DFT results

rhombohedral Mg3Si9B36C (R3m), 300 K / DFT (r2SCAN) / wavenumber below which modes carry 90% of the heat in a polycrystal with 100 nm grains 428 cm⁻¹
tetragonal Nb2Pd3Cu (P4/mmm) / DFT (r2SCAN) / magnitude of C_Q(Cu) 0.647 MHz / position of the highest-frequency peak in the copper NQR spectrum 0.324 MHz
zinc-blende InP (F-43m), nearest-neighbor Be_{In}–C_{P} pair / hybrid DFT (HSE06) / double acceptor level (1-/2-) above E_v 0.43 eV / double acceptor level (1-/2-) below E_c 0.93 eV
tetragonal Ca2SeF2 (I4/mmm) / DFT (r2SCAN) / ΔE(VB1–VB2) 1.24 eV
rhombohedral Zn4Se3S (R3m) / hybrid DFT (HSE06) / ΔH_f -0.89 eV atom⁻¹
trigonal KCeCdCl6 (P-31c) / r²SCAN+U / potassium electric field gradient (V_zz) -0.177 ×10²¹ V/m² / asymmetry parameter of the electric field gradient at K 0.00 / magnitude of C_Q(K) 0.258 MHz / position of the highest-frequency peak in the potassium NQR spectrum 0.129 MHz / cadmium electric field gradient (V_zz) -0.088 ×10²¹ V/m² / asymmetry parameter of the electric field gradient at Cd 0.00
UW3O11 (Pmma) / r²SCAN+U / absolute local spin moment on U including SOC 0.75 μB / net spin moment with SOC 1.73 μB per formula unit
CdCl2-type CdBr2 (R-3m) / hybrid DFT (HSE06) / theoretical lowest direct bandgap 4.20 eV / theoretical fundamental gap including spin–orbit effects 3.89 eV / theoretical spin-orbit-corrected direct band-gap energy 4.03 eV; vs experimental value: band gap = 4.5 eV, band gap = 4.47 eV